Calculated properties

r2SCAN meta-GGA run on Ta2Mn3Si (tantalum manganese silicide) [No. 194] finished: bandgap calculated with spin–orbit coupling (SOC) = 0.00 eV
r2SCAN+rVV10 run on Sm(IO3)3·2H2O [No. 2] finished: mh* (19° from a*) = 3.1 m_0, b-axis hole effective mass = 9.4 m_0
r2SCAN meta-GGA run on BaNi2Si2 [Cmcm] finished: electron-phonon interaction constant λel-ph = 0.21, percentage of the electron-phonon coupling constant λ from the three lowest branches = 14 %, Tc = 0.00 K, superconducting critical temperature Tc (anisotropic calculation) = 0.00 K, renormalized Sommerfeld coefficient γ0(1 + λep) = 4.5 mJ/(K² mol of formula units), spin-summed density of states at the Fermi energy = 0.32 per eV per atom
r2SCAN+rVV10 run on Ba6I3SbTe2 [No. 12] finished: worst-axis ρ0λ = 36.9 ×10⁻¹⁶ Ω m²
r2SCAN meta-GGA run on Co-Au-In compound CoAu2In2 [No. 156] finished: net magnetization = 0.30 μB per atom
r2SCAN meta-GGA run on Cr5Ta3N4 (chromium tantalum nitride) [No. 99] finished: electron occupation of the 3d subshell per chromium atom = 4.9, Cr 3d-band center vs. EF (occupied states) = -2.57 eV, electron occupation of the 5d subshell per tantalum atom = 3.4, Ta 5d-band center vs. EF (occupied states) = -4.49 eV, electron occupation of the 2p subshell per nitrogen atom = 4.2, N 2p-band center vs. EF (occupied states) = -6.14 eV
r2SCAN meta-GGA run on Ti-Nb-Al compound TiNbAl2 [No. 123] finished: Ti 3d projected DOS at the Fermi level (states/eV per Ti atom) = 0.94, Nb 4d projected DOS at the Fermi level (states/eV per Nb atom) = 0.65, Al 3p projected DOS at the Fermi level (states/eV per Al atom) = 0.16
r2SCAN+rVV10 run on Ccce AuSn4(001)/Fd-3m Si(111) finished: minimum interfacial distance = 2.44 Å
r2SCAN meta-GGA run on Ta-Ni-Rh compound TaNi8Rh6 [No. 2] finished: atomic volume = 12.4 Å³/atom
r2SCAN meta-GGA run on Zr2RuPt3Si4 (zirconium ruthenium platinum silicide) [No. 115] finished: stiffness coefficient c11 = 282 GPa, stiffness coefficient c12 = 147 GPa, stiffness coefficient c13 = 159 GPa, stiffness coefficient c33 = 275 GPa, stiffness coefficient c44 = 62.9 GPa, stiffness coefficient c66 = 127 GPa
r2SCAN + spin-orbit coupling run on Al2F2GeO4 [No. 62], conduction electrons finished: Seebeck coefficient at room temperature and a carrier concentration of 1e+18 cm⁻³ = -392 uV/K, Seebeck coefficient at room temperature and a carrier concentration of 1e+19 cm⁻³ = -203 uV/K, Seebeck coefficient at room temperature and a carrier concentration of 1e+20 cm⁻³ = -63 uV/K
DFT-LDA run on SiBr4 (silicon tetrabromide) [No. 121], at p = 1 GPa finished: lowest optical-branch frequency at the BZ center (negative for an imaginary mode) = 53.43 cm⁻¹